Calculated properties

HfNbN [Cmmm] by GGA-PBEsol → conventional cell volume 170.4 Å³, number of formula units Z 4
rhombohedral MgPb₄SSe₄ [R3m] by HSE06 hybrid DFT → unit cell volume (hexagonal axes, 30 atoms) 1057 Å³
trigonal Ga₃P₂As [P3m1] by DFT-LDA → volume of the unit cell 123.1 Å³, number of atoms in the cell 6, volume per atom 20.52 Å³
Cu3TaTe4 [P-43m] by r2SCAN meta-GGA → unit-cell volume (Z = 1) 211.9 Å³